Computed values

[G0W0+BSE] KPtO6I (P312): lowest dipole-allowed exciton energy = 3.353 eV
[HSE06+BSE] C5FeO5 (C2/c, no. 15), 2 GPa: lowest dipole-allowed exciton energy = 2.608 eV